Simulation summary

| Compound | Space group | Functional | Remark | Result |
|---|---|---|---|---|
| Co2TeO3Cl2 | P21/m | rVV10 | doubtful: it relaxed to a cell whose proportions differ from the given one's by over 8% | unit cell volume 274.7 Å³; number of formula units Z 2 |
| breithauptite (NiSb) | P63/mmc | DFT-PBE | - | unit cell volume 70.28 Å³; number of formula units Z 2 |
| Ca3Mg2Li2P4 | No. 164 | DFT-r2SCAN | - | cell volume 223.2 Å³; number of atoms in the cell 11 |
| Sc4Fe4Si3Ge | No. 6 | PET-OMat-S (machine-learned potential) | - | conventional cell volume 179.2 Å³; number of formula units Z 1 |
| Zr2Sn | No. 129 | DFT-PBEsol | - | cell volume 133.2 Å³; number of formula units Z 2 |
| InSbO4 (indium antimonate) | No. 109 | r2SCAN+rVV10 | - | unit cell volume 292.1 Å³; number of formula units Z 4 |
| RbAgCmTe3 | No. 63 | r2SCAN+rVV10 | - | unit-cell volume (24 atoms) 811.0 Å³ |
| Mg2HgAl | No. 123 | DFT-r2SCAN | - | cell volume V 79.44 Å³; number of formula units Z 1 |
| MgAg4Sn | No. 216 | DFT-PBE | - | volume of the conventional unit cell (Z = 4) 483.7 Å³ |
| Cu2Al3 | No. 139 | DFT-PBEsol | - | unit-cell volume (Z = 2) 138.0 Å³; volume per atom 13.80 Å³ |
| BeCuAgGeS4 | No. 82 | DFT-r2SCAN | - | unit cell volume 295.4 Å³; number of formula units Z 2 |
| Pb2ZrO4 | No. 139 | DFT-HSE06 | - | cell volume (14 atoms) 219.2 Å³ |
| HfTiP | No. 189 | PET-MAD-S 1.6 (machine-learned potential) | - | volume of the conventional unit cell 144.5 Å³; number of formula units Z 3 |
| Sc3Y2Ga2N7 | No. 160 | DFT-PBEsol | - | unit-cell volume (hexagonal axes, Z = 3) 484.8 Å³; volume per atom 11.54 Å³ |
| La3Ti2Ge4N11 | No. 32 | DFT-r2SCAN | - | cell volume (Z = 2) 583.6 Å³; volume per atom 14.59 Å³ |
| Ca2Ir2Ge | Immm | DFT-r2SCAN | - | cell volume V 203.9 Å³; number of formula units Z 2 |
| TiNi5 | No. 216 | DFT-PBEsol | - | volume of the conventional unit cell (24 atoms) 271.4 Å³; volume per atom 11.31 Å³ |
| SrCrO2 | P4/mmm | PBE0 | - | unit cell volume 54.40 Å³; number of formula units Z 1; volume per atom 13.60 Å³ |
| Sc5Ge2Sb2 | No. 64 | DFT-r2SCAN | - | unit cell volume (Z = 4) 792.0 Å³ |
| hcp elemental magnesium | - | PET-MAD-S 1.6 (machine-learned potential) | - | volume of the conventional unit cell (2 atoms) 45.53 Å³; volume per atom 22.77 Å³ |
| SrO4Br2 | No. 68 | vdW-DF-cx | doubtful: it relaxed to a cell whose proportions differ from the given one's by over 8% | unit cell volume 470.3 Å³; number of atoms in the cell 28; volume per atom 16.80 Å³ |
| Ta3SbO10 | No. 99 | SevenNet-l3i5 (machine-learned potential) | - | volume of the unit cell 267.0 Å³; number of atoms in the cell 14; volume per atom 19.07 Å³ |
| UMgAl3 | No. 65 | DFT-r2SCAN | - | cell volume V (Z = 4) 404.6 Å³ |
| SnSe2 (stannic selenide) | No. 122 | DFT (LDA) | doubtful: it relaxed to a cell whose proportions differ from the given one's by over 8% | unit cell volume (Z = 4) 340.0 Å³ |